Calculations on YNiSi3 (space group Cmmm, No. 65) with DFT-LDA yield a conventional cell volume (Z = 4) of 311.8 Å³ and a volume per atom of 15.59 Å³.
Calculations on Cu2GaBS4 (space group I-4, No. 82) with DFT (r2SCAN) yield a unit cell volume (Z = 2) of 260.0 Å³.
With DFT (r2SCAN), we obtain for CuHgF4 (space group I4/mcm) a unit cell volume of 308.9 Å³ and a number of atoms in the cell of 24.
Calculations on InGa3NAs3 (space group Amm2, No. 38) with GFN1-xTB (tight binding) yield a unit cell volume of 340.9 Å³, a number of atoms in the cell of 16 and a volume per atom of 21.30 Å³.
With MACE-MPA-0 (machine-learned potential), we obtain for InGaSb2 (space group P3m1, No. 156) a unit cell volume of 131.6 Å³, a number of formula units Z of 1 and a volume per atom of 32.91 Å³.
With DFT (r2SCAN), we obtain for InAl3P3As (space group P3m1, No. 156) a unit cell volume of 178.9 Å³ and a number of formula units Z of 1.
With DFT (r2SCAN), we obtain for Gd5Ni3 (space group P-1, No. 2) a volume of the unit cell of 375.7 Å³, a number of formula units Z of 2 and a volume per atom of 23.48 Å³.
With vdW-DF-cx, we obtain for Cs2CdGe3Se8 (space group P212121) a volume of the conventional unit cell of 1701 Å³ and a number of formula units Z of 4.
With PET-MAD-S 1.6 (machine-learned potential), we obtain for TlAuCdS2 (space group P2/c) a conventional cell volume (Z = 2) of 258.8 Å³.
With DFT (r2SCAN), we obtain for Ca2Ir3PtSn4 (space group P-4m2, No. 115) a unit cell volume (Z = 1) of 215.0 Å³.
Calculations on VO2 (space group I41/amd) with MACE-MPA-0 (machine-learned potential) yield a unit cell volume of 138.6 Å³ and a number of atoms in the cell of 12.
Calculations on La4SnGe3 (space group Cm) with SevenNet-l3i5 (machine-learned potential) yield a unit cell volume of 456.4 Å³, a number of formula units Z of 2 and a volume per atom of 28.52 Å³.
With DFT (r2SCAN), we obtain for Ga2Ti2O7 (space group I4/m) a unit-cell volume (Z = 8) of 991.8 Å³ and a volume per atom of 11.27 Å³.
Calculations on W2GeC (space group P63/mmc, No. 194) with DFT (r2SCAN) yield a volume of the unit cell of 106.5 Å³ and a number of formula units Z of 2.
With PBE+D3(BJ), we obtain for Bi4S3Te3 (space group Cm, No. 8) a volume of the unit cell of 585.3 Å³ and a number of formula units Z of 2.
Calculations on BaGa2H2 (space group P-3m1, No. 164) with hybrid DFT (HSE06) yield a conventional cell volume (5 atoms) of 87.44 Å³.
With DFT (PBE), we obtain for BaSrMoO4 (space group I4mm, No. 107) a cell volume V (14 atoms) of 210.3 Å³.
Calculations on HfSnS4 (space group P-3m1) with PBE+D3(BJ) yield a volume of the unit cell (Z = 1) of 132.8 Å³ and a volume per atom of 22.13 Å³.
With r2SCAN+rVV10, we obtain for KSnFI2 (space group P21/m, No. 11) a unit cell volume (Z = 2) of 314.0 Å³.
With DFT (r2SCAN), we obtain for CdI2-type titanium(II) chloride a cell volume V of 69.33 Å³ and a number of atoms in the cell of 3.
Calculations on CdSnGeSbP (space group P1) with hybrid DFT (HSE06) yield a conventional cell volume of 130.9 Å³ and a number of formula units Z of 1.
Calculations on Gd2ZrO5 (space group Cmcm) with DFT (r2SCAN) yield a volume of the unit cell of 517.4 Å³ and a number of formula units Z of 4.
Calculations on Tl2PbI4 (space group C2/m, No. 12) with AM05 yield a unit-cell volume of 610.5 Å³, a number of atoms in the cell of 14 and a volume per atom of 43.61 Å³.
Calculations on BiSb3Se8 (space group P1, No. 1) with HSE06+D3 yield a conventional cell volume of 344.9 Å³ and a number of formula units Z of 1.